Calculated properties

* La6Bi2PTe3 (C2/m): r2SCAN+rVV10 cell volume V (24 atoms) 806.6 Å³, volume per atom 33.61 Å³
* rocksalt ScN (Fm3̄m, no. 225): TPSS conventional cell volume 91.89 Å³, number of atoms in the cell 8
* AgCd (Pm3̄m, no. 221): LDA unit-cell volume (2 atoms) 35.52 Å³
* Be2BC (R3m): r²SCAN unit cell volume (hexagonal axes, 12 atoms) 91.56 Å³
* Hf₅Zr₂C₇ (I4/mmm, no. 139): PBEsol unit cell volume 346.0 Å³, number of atoms in the cell 28
* BiCuO2 (P21/m): vdW-DF3-opt2 cell volume V (8 atoms) 130.2 Å³
* Cd₆S₄SeTe (P3m1, no. 156): LDA unit-cell volume 315.9 Å³, number of atoms in the cell 12, volume per atom 26.33 Å³
* K₄PuF₁₀ (C2/m, no. 12): r2SCAN+U volume of the unit cell 521.1 Å³, number of atoms in the cell 30, volume per atom 17.37 Å³
* Sc₄SiO₈ (C2/m, no. 12): r²SCAN unit cell volume 296.5 Å³, number of atoms in the cell 26, volume per atom 11.40 Å³
* Ag₂CdMnCl₆ (R3, no. 146): PBEsol unit cell volume (hexagonal axes, Z = 3) 669.4 Å³
* NbW3O8 (P1): r²SCAN volume of the unit cell 135.1 Å³, number of atoms in the cell 12
* CuAu₂In₂ (P3̄m1, no. 164): MACE-MPA-0 (machine-learned potential) unit cell volume (5 atoms) 102.5 Å³
* PtNiCuAl₂ (Cm, no. 8): PET-OMat-S (machine-learned potential) volume of the conventional unit cell (10 atoms) 147.0 Å³
* Zr2Ta3Cr (R-3m): PBEsol conventional cell volume (hexagonal axes) 330.9 Å³, number of atoms in the cell 18
* Cd2Zn2S3Se (Cmm2): r²SCAN volume of the unit cell (16 atoms) 369.8 Å³, volume per atom 23.11 Å³
* TaVN (P4/nmm): r²SCAN volume of the unit cell 69.17 Å³, number of atoms in the cell 6, volume per atom 11.53 Å³